Within PBEsol, Ni₄Ag₅Cu (P4/mmm, no. 123) is found to have a cell volume of 135.6 Å³, a number of atoms in the cell of 10 and a volume per atom of 13.56 Å³.
Nd₂Zr₃N₃ (P4/n, no. 85) was studied in r2SCAN, where its unit-cell volume (Z = 10) equals 1466 Å³.
Within PBEsol, Ti2CoGa (P4/mmm) is found to have a conventional cell volume of 55.53 Å³ and a number of atoms in the cell of 4.
Within r2SCAN+rVV10, Ge₂PtSe₆ (C2/m, no. 12) is found to have a conventional cell volume (Z = 2) of 408.0 Å³ and a volume per atom of 22.67 Å³.
Within PBE+D3, MgCd₂Se₃ (I4̄m2, no. 119) is found to have a volume of the unit cell (12 atoms) of 337.8 Å³.
Within PBEsol, Sr3SeTe2 (P-3m1) is found to have a conventional cell volume (6 atoms) of 203.8 Å³.
Within PBE0, filled skutterudite EuRu₄Sb₁₂ is found to have a volume of the conventional unit cell (34 atoms) of 799.3 Å³.
ScMg8 (Cmcm) was studied in r2SCAN, where its volume of the conventional unit cell (36 atoms) equals 814.0 Å³ and its volume per atom equals 22.61 Å³.